Computed values

HSi2O3Cl in P3 / optB86b-vdW / density: 1.84 g cm⁻³